First-principles data

Within rVV10, S₂Se₄WZr₂ (P3m1) is found to have a conventional cell volume (Z = 1) of 210.0 Å³.
Within PBEsol, ZnIn2Te4 (I-4) is found to have a conventional cell volume (Z = 2) of 458.2 Å³.
Within r2SCAN, Cs₂PtC₂H₂ (C2/m) is found to have a conventional cell volume (14 atoms) of 306.9 Å³ and a volume per atom of 21.92 Å³.
Within r2SCAN, PSi₂Zr₆ (P6̄2m) is found to have a conventional cell volume (Z = 1) of 174.5 Å³.